Calculated properties

| compound | space group | method | remark | result |
|---|---|---|---|---|
| Ti2V3Mo2 | C2/m, No. 12 | r2SCAN | - | cell volume V 206.9 Å³; number of atoms in the cell 14 |
| Hf3CN2 | Immm, No. 71 | PET-OMat-S (machine-learned potential) | - | cell volume V 143.6 Å³; number of formula units Z 2; volume per atom 11.97 Å³ |
| Zn2FeAl3O8 | R-3m, No. 166 | r²SCAN+U | - | cell volume V (hexagonal axes) 409.5 Å³; number of formula units Z 3 |
| ordered Cd0.25Zn0.75Se0.75Te0.25 | Pmm2, No. 25 | r2SCAN | - | cell volume V 204.9 Å³; number of atoms in the cell 8 |
| In6Sb2As3P | P1, No. 1 | r²SCAN+rVV10 | - | cell volume V (12 atoms) 355.7 Å³ |
| Mo2ZrCN2 | I4/mmm, No. 139 | PET-OMat-S (machine-learned potential) | - | cell volume V 132.0 Å³; number of atoms in the cell 12 |
| Nb2N | Pnnm, No. 58 | r²SCAN+SOC | - | cell volume V 80.77 Å³; number of formula units Z 2 |
| Pb3MgSeTe3 | Amm2, No. 38 | PET-OMAD-S (machine-learned potential) | - | cell volume V (16 atoms) 491.7 Å³ |
| Ba3Mg2Cu2As4 | P-3m1 | Hartree-Fock | - | cell volume V (11 atoms) 322.2 Å³ |
| SrLa2SnO6 | R-3, No. 148 | WC | - | cell volume V (hexagonal axes, 30 atoms) 472.0 Å³ |
| Hg2PCl2 | C2/m, No. 12 | LDA | - | cell volume V 453.8 Å³; number of atoms in the cell 20; volume per atom 22.69 Å³ |
| YCoC | P4/mmm, No. 123 | r2SCAN | - | cell volume V 45.99 Å³; number of atoms in the cell 3 |
| 1T-WS2 | - | rev-vdW-DF2 | - | cell volume V (Z = 1) 53.60 Å³; volume per atom 17.87 Å³ |
| RbClF6 | R-3m, No. 166 | SevenNet-0 (machine-learned potential) | doubtful: it relaxed to a cell whose proportions differ from the given one's by over 8% | cell volume V (hexagonal axes, Z = 3) 444.3 Å³ |
| Mg2Ga2O3 | Pm | r2SCAN | - | cell volume V (Z = 11) 911.7 Å³ |
| AgTaWO6 | Ima2 | HSE06 | - | cell volume V (36 atoms) 556.9 Å³ |
| BaNb8O14 | Pbam | r2SCAN | - | cell volume V 574.5 Å³; number of atoms in the cell 46 |
| FeTa2O6 | P42/mnm | r2SCAN | - | cell volume V 207.9 Å³; number of atoms in the cell 18 |
| Pt4Ni3Pd3Cu2 | I4/mmm, No. 139 | PBEsol | - | cell volume V 318.3 Å³; number of formula units Z 2 |
| Y4Pb3Si5 | C2, No. 5 | HSE06 | - | cell volume V (24 atoms) 579.4 Å³; volume per atom 24.14 Å³ |
| C6H2Cl4 | P21/c, No. 14 | LDA | - | cell volume V 342.1 Å³; number of formula units Z 2; volume per atom 14.25 Å³ |
| Ag2CdI4 | P-42m, No. 111 | HSE06 | - | cell volume V 277.2 Å³; number of formula units Z 1 |
| Mg2Cd2ZnS5 | Imm2 | r²SCAN+D3(BJ)-ATM | - | cell volume V 455.5 Å³; number of formula units Z 2 |
| Li3Au3HF5 | Cm | r2SCAN | - | cell volume V 286.8 Å³; number of atoms in the cell 24 |
| KLaSe2 | R-3m, No. 166 | r2SCAN | - | cell volume V (hexagonal axes, 12 atoms) 389.3 Å³ |
| ZnS | P3m1 | Stillinger-Weber (force field) | - | cell volume V 395.0 Å³; number of atoms in the cell 20 |
| C6H7O3F | P1 | r²SCAN+rVV10 | - | cell volume V 134.8 Å³; number of formula units Z 1 |
| Hf2FeIr5B2 | P4/mbm | r2SCAN | - | cell volume V 270.6 Å³; number of atoms in the cell 20 |
| Sr2GePtO6 | Fm-3m, No. 225 | r2SCAN | - | cell volume V (40 atoms) 473.7 Å³; volume per atom 11.84 Å³ |
| Co2CuGe2 | Pmma | r2SCAN | - | cell volume V 125.9 Å³; number of atoms in the cell 10 |
| cotunnite-type MgH2 | - | PET-OMAD-S (machine-learned potential) | - | cell volume V 97.29 Å³; number of formula units Z 4 |
| Ti2WHf3 | P4/mmm, No. 123 | BEEF-vdW | - | cell volume V (6 atoms) 117.5 Å³ |